Computed values

crystal  space group  case  method  result
GeS2 (germanium disulfide)  I-42d  (110) biaxial strain, ε∥ = +2.4%, ε⊥ = 0  HISS  wavenumber of the lowest-lying optical phonon at the Brillouin zone centre (negative if imaginary) 95.42 cm^-1
Rh2SrTa  P4/mmm  -  r2SCAN  ε1 at 633 nm 7.3; Im(ε) at 633 nm 15